Calculated properties

formula	space group	system	theory	remark	result
W$_3$S$_4$Se$_2$	P3m1	-	DFT-LDA	doubtful: it includes the strain energy of another functional's geometry	formation energy per atom -0.87 eV/atom
Ba5V5O14	C2	-	r2SCAN+U	-	bulk modulus B$_0$ 105 GPa
KZrS$_2$	R-3m	-	r²SCAN	metallic, and in good metals electrons carry most of the heat	bulk modulus divided by modulus of rigidity 1.58; longitudinal sound velocity 5.61 km/s; transverse elastic wave velocity v$_t$ 3.29 km/s; average acoustic velocity 3.65 km/s; T$_{Debye}$ 385 K; minimum lattice thermal conductivity κ$_{min}$ 0.85 W m-1 K-1
InGa$_2$P$_3$	I-4m2	+3% biaxial strain in the (001) plane	GFN1-xTB (tight binding)	-	V/N 24.0 Å³/atom
AuSnTe3	P-1	-	r2SCAN+rVV10	-	ρ × λ (worst axis) 880 ×10⁻¹⁶ Ω m²
La3Mg4Ge4	Immm	-	r²SCAN	-	average interband ε₂ between 800 and 2500 nm 20
Zr$_2$TiAgN	P4/mmm	-	r²SCAN	-	ε$_2$ at 0.5 eV excluding the intraband (Drude) term 27; ε$_2$ at 0.75 eV excluding the intraband (Drude) term 26; ε$_2$ at 1 eV excluding the intraband (Drude) term 25; ε$_2$ at 1.25 eV excluding the intraband (Drude) term 27; ε$_2$ at 1.5 eV excluding the intraband (Drude) term 26; ε$_2$ at 2 eV excluding the intraband (Drude) term 20
wurtzite indium phosphide	-	P interstitial, in the growth that favours it most	r2SCAN+rVV10 with HSE06 band edges	further charges may be stable	formation energy for E$_F$ in the middle of the band gap 2.75 eV